DFT results

At the r²SCAN level, BaIr2Ga3 [Cmcm] shows a main component Vzz of the EFG tensor at Ba of -12.5 ×10²¹ V/m², a Ba-site field-gradient asymmetry parameter of 0.69, a magnitude of e²qQ/h at the Ba site of 71.5 MHz and a highest nuclear quadrupole resonance frequency of barium of 38.5 MHz.